huntite-type CeSc₃(BO₃)₄ by r2SCAN+U and HSE06 -> highest polar LO phonon frequency 1425 cm⁻¹